Computed values

WC gives rhombohedral Co₂AgCu [R3̄m] (udud magnetic order) a density of states within about 0.4 eV of the Fermi energy of 1.527 states/eV per atom and a maximum atom-resolved spin moment of 1.332 Bohr magnetons. DFT (PBEsol) gives monoclinic SrMgAg₂AlIn [C2/m] a density of states within about 0.4 eV of the Fermi energy of 0.417 states/eV per atom, a G_H of 27.09 GPa, an E_VRH of 69.46 GPa, a highest Gamma-point phonon wavenumber of the calculated cell of 277.2 cm⁻¹, an E_mix (ref. SrMgAg₂In₂ and SrMgAg₂Al₂, both P3̄m1) of -0.433 meV atom⁻¹ and a ν_VRH of 0.282. SOGGA predicts that orthorhombic Cu₅Pt₅InPb [Pmmm] (m/n superlattice, m = 1, n = 1) has a density of states within about 0.4 eV of the Fermi energy of 0.347 states/eV per atom. PBEsol+U predicts that Mg5Y [P2/m] has a density of states within about 0.4 eV of the Fermi energy of 0.621 states/eV per atom. WC gives orthorhombic Sc₂TiN₃ [Cmmm] a density of states within about 0.4 eV of the Fermi energy of 0.219 states/eV per atom. WC gives SrCa2Cu9 [R-3m] (-3% biaxial strain in the (0001) plane) a density of states within about 0.4 eV of the Fermi energy of 0.436 states/eV per atom. SCAN predicts that tetragonal Sr₄Ir₄Ga₂SnGe [I4mm] has a density of states within about 0.4 eV of the Fermi energy of 0.451 states/eV per atom. DFT (PBEsol) gives the neutral Sn_C defect in orthorhombic Ti₃SnC [Cmcm] (30 atoms per supercell) (remark: doubtful: the average over energy may be far from the value at the Fermi level itself, and can even change the other way) a density of states within about 0.4 eV of the Fermi energy of 0.686 states/eV per atom. HSE06 hybrid DFT predicts that Sc4Ge2Sb [I-42d] has a density of states within about 0.4 eV of the Fermi energy of 0.651 states/eV per atom. AM05 gives Pd6Au2CdAg3 [I4mm] a density of states within about 0.4 eV of the Fermi energy of 0.587 states/eV per atom. HSE06 hybrid DFT gives orthorhombic WNi₂Co [Ama2] (remark: doubtful: the cells may be in different spin or electronic states, so their differences needn't come from the stated change) a density of states within about 0.4 eV of the Fermi energy of 0.460 states/eV per atom. OFR2 predicts that trigonal La₃TiAl₂O₉ [P3̄m1] has a density of states within about 0.4 eV of the Fermi energy of 0.303 states/eV per atom, a spin polarization near the Fermi level of 63.11 % and a maximum atom-resolved spin moment of 0.650 Bohr magnetons. DFT (PBEsol) predicts that orthorhombic Nb₂Mo₄Co₃Ru₃ [Pmm2] (m/n superlattice, m = 1, n = 1) has a density of states within about 0.4 eV of the Fermi energy of 1.077 states/eV per atom. HSE06 hybrid DFT gives Nb substituting for Ta in TiTaGe [I4/mmm] (1 in 10) a density of states within about 0.4 eV of the Fermi energy of 0.418 states/eV per atom. r2SCAN+SOC predicts that B2 TaW has a density of states within about 0.4 eV of the Fermi energy of 0.747 states/eV per atom. DFT (PBEsol) predicts that orthorhombic Ta₅Ga₆ [Cmmm] (pressurized to 5 GPa) has a density of states within about 0.4 eV of the Fermi energy of 0.430 states/eV per atom. optB88-vdW predicts that the neutral Hᵢ defect in tetragonal La₂Ir₄Sn₃Ge [P4̄m2] (30 atoms per supercell) has a density of states within about 0.4 eV of the Fermi energy of 0.520 states/eV per atom. HSE06 hybrid DFT gives the neutral Ti_Mo defect in trigonal TiMoCN [P3̄m1] (32 atoms per supercell) a density of states within about 0.4 eV of the Fermi energy of 0.358 states/eV per atom. revTPSS predicts that Ta3Cr8Ga [P3m1] has a density of states within about 0.4 eV of the Fermi energy of 0.803 states/eV per atom. HSE06 hybrid DFT predicts that IrNiGe2Si2 [R-3m] has a density of states within about 0.4 eV of the Fermi energy of 0.233 states/eV per atom. r2SCAN meta-GGA predicts that FeCo5 [P-62m] has a density of states within about 0.4 eV of the Fermi energy of 0.961 states/eV per atom, a spin polarization near the Fermi level of -72.51 % and a maximum atom-resolved spin moment of 2.778 Bohr magnetons. DFT (PBEsol) gives the neutral V_Na defect in trigonal Na₂IrF₆ [P3̄1m] (27 atoms per supercell) a density of states within about 0.4 eV of the Fermi energy of 0.538 states/eV per atom, a spin polarization near the Fermi level of -73.60 %, a total magnetic moment per cell of 4 Bohr magnetons and a maximum atom-resolved spin moment of 0.699 Bohr magnetons. r2SCAN+SOC gives AuCuZn2 [Pmmn] a density of states within about 0.4 eV of the Fermi energy of 0.259 states/eV per atom. r2SCAN meta-GGA gives the neutral V_Hf defect in tetragonal Y₂HfN₃ [I4/mmm] (30 atoms per supercell) a density of states within about 0.4 eV of the Fermi energy of 0.103 states/eV per atom.